| Compound | Space group | Functional | Result |
|---|---|---|---|
| TaV6Mo5 | Cmmm | r2SCAN | intraband plasma frequency 6.19 eV; rms Fermi velocity ⟨v_F²⟩^(1/2) 4.78 ×10⁵ m/s; bulk resistivity × electron mean free path 6.98 ×10⁻¹⁶ Ω m²; minimum unscreened plasma frequency 5.45 eV; ωp,max 7.00 eV; ρλ along the most favorable axis 5.75 ×10⁻¹⁶ Ω m² |
| YNi₂IrB | #123 | r2SCAN | intraband plasma frequency 3.74 eV; rms Fermi velocity ⟨v_F²⟩^(1/2) 4.98 ×10⁵ m/s; bulk resistivity × electron mean free path 18.7 ×10⁻¹⁶ Ω m²; minimum unscreened plasma frequency 3.59 eV; ωp,max 4.02 eV; ρλ along the most favorable axis 15.8 ×10⁻¹⁶ Ω m² |
| Th₃Bi₂N₂ | #12 | r2SCAN+rVV10 | intraband plasma frequency 0.54 eV; rms Fermi velocity ⟨v_F²⟩^(1/2) 3.30 ×10⁵ m/s; bulk resistivity × electron mean free path 578 ×10⁻¹⁶ Ω m²; minimum unscreened plasma frequency 0.20 eV; ωp,max 0.75 eV; ρλ along the most favorable axis 322 ×10⁻¹⁶ Ω m² |
| CaRh₂Ge₂ | #129 | r2SCAN | intraband plasma frequency 3.93 eV; rms Fermi velocity ⟨v_F²⟩^(1/2) 4.94 ×10⁵ m/s; bulk resistivity × electron mean free path 17.1 ×10⁻¹⁶ Ω m²; minimum unscreened plasma frequency 2.14 eV; ωp,max 4.57 eV; ρλ along the most favorable axis 12.8 ×10⁻¹⁶ Ω m² |
| Hf₂Ag₃Au | #99 | r2SCAN | intraband plasma frequency 2.77 eV; rms Fermi velocity ⟨v_F²⟩^(1/2) 4.10 ×10⁵ m/s; bulk resistivity × electron mean free path 29.2 ×10⁻¹⁶ Ω m²; minimum unscreened plasma frequency 1.69 eV; ωp,max 3.18 eV; ρλ along the most favorable axis 22.9 ×10⁻¹⁶ Ω m² |
| LaZn₆ | #62 | r2SCAN | intraband plasma frequency 3.25 eV; rms Fermi velocity ⟨v_F²⟩^(1/2) 4.37 ×10⁵ m/s; bulk resistivity × electron mean free path 22.3 ×10⁻¹⁶ Ω m²; minimum unscreened plasma frequency 2.87 eV; ωp,max 3.69 eV; ρλ along the most favorable axis 17.8 ×10⁻¹⁶ Ω m² |
| CeNpAsO | P21 | r2SCAN+rVV10 | intraband plasma frequency 1.16 eV; rms Fermi velocity ⟨v_F²⟩^(1/2) 1.37 ×10⁵ m/s; bulk resistivity × electron mean free path 57.3 ×10⁻¹⁶ Ω m²; minimum unscreened plasma frequency 0.91 eV; ωp,max 1.36 eV; ρλ along the most favorable axis 41.0 ×10⁻¹⁶ Ω m² |
| super-Cmcm InSb | - | r2SCAN+rVV10 | intraband plasma frequency 6.04 eV; rms Fermi velocity ⟨v_F²⟩^(1/2) 11.0 ×10⁵ m/s; bulk resistivity × electron mean free path 15.7 ×10⁻¹⁶ Ω m²; minimum unscreened plasma frequency 3.55 eV; ωp,max 7.24 eV; ρλ along the most favorable axis 10.8 ×10⁻¹⁶ Ω m² |
| Yb₃GaC | #221 | r2SCAN | intraband plasma frequency 2.65 eV; rms Fermi velocity ⟨v_F²⟩^(1/2) 1.61 ×10⁵ m/s; bulk resistivity × electron mean free path 14.6 ×10⁻¹⁶ Ω m²; degree of spin polarization of the current -5 % |
| VMnPd₂ | #123 | r2SCAN | intraband plasma frequency 4.14 eV; rms Fermi velocity ⟨v_F²⟩^(1/2) 3.72 ×10⁵ m/s; bulk resistivity × electron mean free path 12.4 ×10⁻¹⁶ Ω m²; minimum unscreened plasma frequency 4.02 eV; ωp,max 4.38 eV; ρλ along the most favorable axis 10.7 ×10⁻¹⁶ Ω m² |
| La₂AgZn₄Al₃ | #115 | r2SCAN | intraband plasma frequency 4.48 eV; rms Fermi velocity ⟨v_F²⟩^(1/2) 6.41 ×10⁵ m/s; bulk resistivity × electron mean free path 16.4 ×10⁻¹⁶ Ω m²; minimum unscreened plasma frequency 4.18 eV; ωp,max 4.62 eV; ρλ along the most favorable axis 14.7 ×10⁻¹⁶ Ω m² |
| Sc₁₀Ga₃Te₃ | #189 | r2SCAN | intraband plasma frequency 1.63 eV; rms Fermi velocity ⟨v_F²⟩^(1/2) 1.92 ×10⁵ m/s; bulk resistivity × electron mean free path 40.0 ×10⁻¹⁶ Ω m²; minimum unscreened plasma frequency 1.49 eV; ωp,max 1.87 eV; ρλ along the most favorable axis 34.3 ×10⁻¹⁶ Ω m² |
| CrPt12Sn3 | P4/mmm | r2SCAN | intraband plasma frequency 2.33 eV; rms Fermi velocity ⟨v_F²⟩^(1/2) 2.06 ×10⁵ m/s; bulk resistivity × electron mean free path 22.5 ×10⁻¹⁶ Ω m²; minimum unscreened plasma frequency 1.46 eV; ωp,max 2.66 eV; ρλ along the most favorable axis 17.4 ×10⁻¹⁶ Ω m² |
| LaCu₈Al₄ | #139 | r2SCAN | intraband plasma frequency 4.46 eV; rms Fermi velocity ⟨v_F²⟩^(1/2) 5.24 ×10⁵ m/s; bulk resistivity × electron mean free path 14.0 ×10⁻¹⁶ Ω m²; minimum unscreened plasma frequency 4.39 eV; ωp,max 4.61 eV; ρλ along the most favorable axis 12.3 ×10⁻¹⁶ Ω m² |
| ScCoB₄ | #55 | r2SCAN | intraband plasma frequency 2.73 eV; rms Fermi velocity ⟨v_F²⟩^(1/2) 2.82 ×10⁵ m/s; bulk resistivity × electron mean free path 20.1 ×10⁻¹⁶ Ω m²; minimum unscreened plasma frequency 2.59 eV; ωp,max 2.93 eV; ρλ along the most favorable axis 18.3 ×10⁻¹⁶ Ω m² |
| SrAg₅Zn₇ | #44 | r2SCAN | intraband plasma frequency 5.89 eV; rms Fermi velocity ⟨v_F²⟩^(1/2) 7.60 ×10⁵ m/s; bulk resistivity × electron mean free path 11.8 ×10⁻¹⁶ Ω m²; minimum unscreened plasma frequency 5.70 eV; ωp,max 5.99 eV; ρλ along the most favorable axis 11.5 ×10⁻¹⁶ Ω m² |